DFT results

MnVP2O7 (C2); r2SCAN+U; Cv (T = 50 K) 26 J/(mol K); Cv (T = 100 K) 74 J/(mol K); Cv (T = 200 K) 141 J/(mol K); Cv (T = 298 K) 180 J/(mol K); Cv (T = 600 K) 238 J/(mol K); Cv (T = 1000 K) 258 J/(mol K)